[MACE-MPA-0 (machine-learned potential)] TaN in Pm-3m, cubic: unit cell volume (6 atoms) = 76.16 Å³
[PBEsol] Al3GaPAs3 in Pmm2, orthorhombic: unit cell volume = 177.7 Å³, number of formula units Z = 1
[r2SCAN+rVV10] CuAu-ordered CuGaS2 in P-4m2, tetragonal: unit cell volume (4 atoms) = 73.40 Å³
[r2SCAN] Sc2FeZn6 in C2/m: unit cell volume (Z = 2) = 285.5 Å³, volume per atom = 15.86 Å³
[MACE-MPA-0 (machine-learned potential)] LaAgSi in I4_1md, tetragonal: unit cell volume (12 atoms) = 289.7 Å³, volume per atom = 24.14 Å³
[rVV10] GePtS2Se2 in P2/m, monoclinic: unit cell volume (6 atoms) = 128.3 Å³
[PBEsol] Ti3TaC2N2 in R-3m, rhombohedral: unit cell volume (hexagonal axes, Z = 3) = 237.6 Å³
[r2SCAN] Ti13Co8Al9 in R3m: unit cell volume (hexagonal axes, 90 atoms) = 1267 Å³
[r2SCAN] CoHfN2 in P3m1, trigonal: unit cell volume = 46.44 Å³, number of formula units Z = 1, volume per atom = 11.61 Å³
[r2SCAN+rVV10] Ca8AsP3I4 in R-3m: unit cell volume (hexagonal axes, Z = 3) = 1417 Å³
[PBEsol] YbGd2In3 in P-3m1: unit cell volume = 156.5 Å³, number of formula units Z = 1, volume per atom = 26.08 Å³
[r2SCAN] VPdGe in P4/nmm, tetragonal: unit cell volume = 89.13 Å³, number of atoms in the cell = 6, volume per atom = 14.86 Å³